## La4AsTe3 (Cmmm)
PET-MAD-S 1.6 (machine-learned potential) results
volume of the conventional unit cell: 526.5 Å³
number of atoms in the cell: 16
volume per atom: 32.90 Å³

## gillespite I (BaFeSi4O10)
AM05 results
volume of the conventional unit cell: 926.7 Å³
number of atoms in the cell: 64

## SrCdAsBr (Pmm2)
GGA-PBEsol results
volume of the conventional unit cell: 119.1 Å³
number of atoms in the cell: 4
volume per atom: 29.77 Å³

## Pb2NbO2(SeO3)2Cl (P21)
r²SCAN+D3 results
volume of the conventional unit cell (28 atoms): 458.4 Å³
volume per atom: 16.37 Å³

## TiAg2In (P4mm)
LDA results
volume of the conventional unit cell: 68.02 Å³
number of formula units Z: 1

## K2Ca2AsSb (P4mm)
GGA-PBE results
volume of the conventional unit cell: 221.1 Å³
number of formula units Z: 1

## Ag4Br3Cl2 (C2/c)
r²SCAN+rVV10 results
volume of the conventional unit cell: 856.8 Å³
number of formula units Z: 4

## CuHgInS3 (P1)
r²SCAN+D4 results
volume of the conventional unit cell: 134.9 Å³
number of formula units Z: 1

## HfMoWTiO8 (Pmmm)
GGA-PBE results
volume of the conventional unit cell: 141.0 Å³
number of atoms in the cell: 12

## MgCd2ZnS4 (Cm)
GGA-PBEsol results
volume of the conventional unit cell: 364.6 Å³
number of formula units Z: 2

## ZnCd3S4 (P-43m)
PET-OMat-S (machine-learned potential) results
volume of the conventional unit cell (8 atoms): 196.3 Å³

## Be2CrTe3 (P2/m)
r²SCAN results
volume of the conventional unit cell (Z = 2): 298.4 Å³
volume per atom: 24.87 Å³